orthorhombic SmIrSb (Pnma, No. 62); r2SCAN+rVV10; cell volume V 259.9 Å³; number of formula units Z 4
rhombohedral CdHgTe2 (R3m, No. 160); DFT (LDA); unit-cell volume (hexagonal axes) 810.2 Å³; number of formula units Z 6